[PBEsol+DMFT] CdPdLa2Sb2O2 (P-4m2, No. 115): Sommerfeld coefficient = 5.016 mJ/(mol K²)
[PBEsol] GaSb-I, at 1 GPa: linear CTE α_avg (300 K) = 5.399 ppm/°C, heat-capacity-weighted average of the mode Grüneisen parameters at room temperature = 0.654, heat capacity at constant pressure (300 K) = 47.62 J/(mol K), entropy at 298.15 K = 76.82 J/(mol K); vs expt.: GaSb (F-43m) at ambient pressure: linear thermal expansion coefficient 6.7 10⁻⁶/K (300 K), Grüneisen parameter 0.75 (high-temperature value, thermal expansion), heat capacity 11.6 cal/(mol K) (298 K, calorimetry), standard entropy 18.18 cal/(mol K) (298.15 K)
[r2SCAN] CdO (P3m1, No. 156): heat capacity Cv at 50 K = 14.0 J/(mol K), heat capacity Cv at 100 K = 23.2 J/(mol K), heat capacity Cv at 200 K = 36.4 J/(mol K), heat capacity Cv at 298 K = 42.6 J/(mol K), heat capacity Cv at 600 K = 47.8 J/(mol K), heat capacity Cv at 1000 K = 49.2 J/(mol K); vs expt.: CdO (Fm-3m): heat capacity 43.43 J/(mol K)
[r2SCAN] Rh3Y2Ge (P63/mmc, No. 194): energy above the hull (EAH) = 27 meV/atom, atomization energy per atom = 5.64 eV/atom, electronic density of states at the Fermi level N(EF) = 0.67 per eV per atom, band value of the electronic specific heat coefficient = 9.42 mJ/(mol K²), density = 8.77 g cm⁻³
[r2SCAN] Pt4Sr4Si (P42/n, No. 86): energy above the hull (EAH) = 64 meV/atom, atomization energy per atom = 4.74 eV/atom, electronic density of states at the Fermi level N(EF) = 0.42 per eV per atom, band value of the electronic specific heat coefficient = 8.82 mJ/(mol K²), density = 8.23 g cm⁻³, formation energy per atom including spin-orbit coupling = -0.863 eV/atom
[r2SCAN] Y3Ag3Zn8 (Immm): energy above the hull (EAH) = 17 meV/atom, atomization energy per atom = 2.68 eV/atom, electronic density of states at the Fermi level N(EF) = 0.49 per eV per atom, band value of the electronic specific heat coefficient = 16.1 mJ/(mol K²), density = 7.25 g cm⁻³
[r2SCAN] In6Sr5 (P-6m2, No. 187): energy above the hull (EAH) = 79 meV/atom, atomization energy per atom = 2.62 eV/atom, electronic density of states at the Fermi level N(EF) = 0.46 per eV per atom, band value of the electronic specific heat coefficient = 12.0 mJ/(mol K²), density = 5.13 g cm⁻³
[r2SCAN] Cu5PtPd2 (I4/mmm, No. 139): energy above the hull (EAH) = 16 meV/atom, atomization energy per atom = 4.29 eV/atom, electronic density of states at the Fermi level N(EF) = 0.25 per eV per atom, band value of the electronic specific heat coefficient = 4.64 mJ/(mol K²), density = 11.69 g cm⁻³, formation energy per atom including spin-orbit coupling = -0.120 eV/atom
[PBEsol+DMFT] NiTa4P (101) surface (P4/mcc, No. 124), 3.8 Å slab: Sommerfeld coefficient = 15.714 mJ/(mol K²)
[r2SCAN+U+rVV10] MoOBr2 (Immm): energy above the hull (EAH) = 63 meV/atom, electronic density of states at the Fermi level N(EF) = 0.11 per eV per atom, band value of the electronic specific heat coefficient = 1.04 mJ/(mol K²), density = 4.98 g cm⁻³
[PBEsol+DMFT] Co2AsTe2 (P63/mmc), sheet, 4 layers: Sommerfeld coefficient = 7.380 mJ/(mol K²)
[r2SCAN] Ga5Rh3Sr2 (Ibam, No. 72): energy above the hull (EAH) = 58 meV/atom, atomization energy per atom = 4.08 eV/atom, electronic density of states at the Fermi level N(EF) = 0.50 per eV per atom, band value of the electronic specific heat coefficient = 11.8 mJ/(mol K²), density = 7.22 g cm⁻³
[r2SCAN] Cu2Ti2GeSiAs2 (P-4m2, No. 115): energy above the hull (EAH) = 75 meV/atom, atomization energy per atom = 4.41 eV/atom, electronic density of states at the Fermi level N(EF) = 0.22 per eV per atom, band value of the electronic specific heat coefficient = 4.24 mJ/(mol K²), density = 6.62 g cm⁻³
[r2SCAN] Cu2Nb2GeSi (P4mm, No. 99): energy above the hull (EAH) = 0.0 meV/atom, atomization energy per atom = 5.30 eV/atom, electronic density of states at the Fermi level N(EF) = 0.17 per eV per atom, band value of the electronic specific heat coefficient = 2.40 mJ/(mol K²), density = 7.99 g cm⁻³
[r2SCAN] Zn5CuSr2 (Cmcm, No. 63): energy above the hull (EAH) = 62 meV/atom, atomization energy per atom = 2.03 eV/atom, electronic density of states at the Fermi level N(EF) = 0.48 per eV per atom, band value of the electronic specific heat coefficient = 9.04 mJ/(mol K²), density = 5.56 g cm⁻³
[PBEsol+DMFT] W2NiP3 (C2/m): Sommerfeld coefficient = 5.904 mJ/(mol K²)
[r2SCAN] SrPd2CuGa4 (R-3m): energy above the hull (EAH) = 97 meV/atom, atomization energy per atom = 3.64 eV/atom, electronic density of states at the Fermi level N(EF) = 0.34 per eV per atom, band value of the electronic specific heat coefficient = 6.48 mJ/(mol K²), density = 7.30 g cm⁻³
[r2SCAN+U] Tm2V2O7 (Fd-3m): heat capacity Cv at 50 K = 42 J/(mol K), heat capacity Cv at 100 K = 94 J/(mol K), heat capacity Cv at 200 K = 173 J/(mol K), heat capacity Cv at 298 K = 214 J/(mol K), heat capacity Cv at 600 K = 256 J/(mol K), heat capacity Cv at 1000 K = 267 J/(mol K)
[r2SCAN] GaCuSiSe4 (I-4, No. 82): heat capacity Cv at 50 K = 56.0 J/(mol K), heat capacity Cv at 100 K = 107.1 J/(mol K), heat capacity Cv at 200 K = 147.7 J/(mol K), heat capacity Cv at 298 K = 161.0 J/(mol K), heat capacity Cv at 600 K = 170.8 J/(mol K), heat capacity Cv at 1000 K = 172.9 J/(mol K)
[r2SCAN] Ga2PdMg6 (P-62m, No. 189): energy above the hull (EAH) = 3 meV/atom, atomization energy per atom = 2.52 eV/atom, electronic density of states at the Fermi level N(EF) = 0.37 per eV per atom, band value of the electronic specific heat coefficient = 7.83 mJ/(mol K²), density = 3.79 g cm⁻³
[r2SCAN+U] Fe3(O2)4(PO4)2 (C2/m): heat capacity Cv at 50 K = 67 J/(mol K), heat capacity Cv at 100 K = 176 J/(mol K), heat capacity Cv at 200 K = 309 J/(mol K), heat capacity Cv at 298 K = 374 J/(mol K), heat capacity Cv at 600 K = 464 J/(mol K), heat capacity Cv at 1000 K = 500 J/(mol K)
[self-consistent phonons (a learned potential corrected by r2SCAN, on DFT's structure as the potential relaxed it when warm)] GaAgSeS (Cc, No. 9): S_vib (300 K, SCPH, r2SCAN-corrected MLIP) = 149.6 J/(mol K), vibrational free energy at room temperature from SCPH with an r2SCAN-corrected potential = -33.8 meV/atom, V(300 K) from SCPH with an ML potential corrected to r²SCAN = 23.28 Å³ per atom, σ^A (300 K, SCPH, r²SCAN-corrected ML potential) = 0.277
[r2SCAN] ZrHfO4 (Cmmm, No. 65): heat capacity Cv at 50 K = 16.8 J/(mol K), heat capacity Cv at 100 K = 46.8 J/(mol K), heat capacity Cv at 200 K = 91.8 J/(mol K), heat capacity Cv at 298 K = 115.8 J/(mol K), heat capacity Cv at 600 K = 139.2 J/(mol K), heat capacity Cv at 1000 K = 145.8 J/(mol K)
[PBEsol+DMFT] Ti2W2C3 (C2/m): Sommerfeld coefficient = 5.558 mJ/(mol K²)
[r2SCAN] Pd9Ti2Mg (P4/mmm, No. 123): energy above the hull (EAH) = 0.0 meV/atom, atomization energy per atom = 4.62 eV/atom, electronic density of states at the Fermi level N(EF) = 0.57 per eV per atom, band value of the electronic specific heat coefficient = 16.2 mJ/(mol K²), density = 10 g cm⁻³
[r2SCAN] Ga2Zr4CN (P-3m1, No. 164): energy above the hull (EAH) = 78 meV/atom, atomization energy per atom = 6.16 eV/atom, electronic density of states at the Fermi level N(EF) = 0.33 per eV per atom, band value of the electronic specific heat coefficient = 6.16 mJ/(mol K²), density = 6.65 g cm⁻³
[r2SCAN+U] Sr2CoO2Cl2 (I4/mmm): heat capacity Cv at 50 K = 39.2 J/(mol K), heat capacity Cv at 100 K = 95.2 J/(mol K), heat capacity Cv at 200 K = 140.7 J/(mol K), heat capacity Cv at 298 K = 156.8 J/(mol K), heat capacity Cv at 600 K = 169.4 J/(mol K), heat capacity Cv at 1000 K = 172.9 J/(mol K)
[r2SCAN+U] MnP2O7 (P21): vib. entropy (50 K) = 6 J/(mol K), vib. entropy (100 K) = 28 J/(mol K), vib. entropy (200 K) = 83 J/(mol K), vib. entropy (298 K) = 136 J/(mol K), vib. entropy (600 K) = 265 J/(mol K), vib. entropy (1000 K) = 379 J/(mol K)
[r2SCAN+rVV10] C3H9BF3P (P21/m, No. 11): vib. entropy (50 K) = 27 J/(mol K), vib. entropy (100 K) = 71 J/(mol K), vib. entropy (200 K) = 151 J/(mol K), vib. entropy (298 K) = 216 J/(mol K), vib. entropy (600 K) = 374 J/(mol K), vib. entropy (1000 K) = 527 J/(mol K)
[r2SCAN+rVV10] rock-salt InTe: vib. entropy (50 K) = 20.8 J/(mol K), vib. entropy (100 K) = 47.8 J/(mol K), vib. entropy (200 K) = 80.0 J/(mol K), vib. entropy (298 K) = 99.6 J/(mol K), vib. entropy (600 K) = 134.2 J/(mol K), vib. entropy (1000 K) = 159.6 J/(mol K); vs expt.: InTe (I4/mcm): standard entropy 105.7 J/(mol K) (298 K)
[r2SCAN] CoZnEu2O2Se2 (P3m1, No. 156): energy above the hull (EAH) = 37 meV/atom, atomization energy per atom = 4.59 eV/atom, electronic density of states at the Fermi level N(EF) = 0.43 per eV per atom, band value of the electronic specific heat coefficient = 8.16 mJ/(mol K²), density = 6.66 g cm⁻³
[r2SCAN] Al7Ru (Cmmm, No. 65): softest optical mode frequency at q = 0 (negative if unstable) = 130.1 cm-1, linear CTE α_avg (300 K) = 13.99 ppm/°C, heat-capacity-weighted average of the mode Grüneisen parameters at room temperature = 2.069, heat capacity at constant pressure (300 K) = 184.80 J/(mol K), entropy at 298.15 K = 203.76 J/(mol K)